Calculations on copper(I) sulfide (Cmcm, #63) with r²SCAN+D3(BJ) yield a cell volume V of 187.3 Å³ and a number of formula units Z of 4.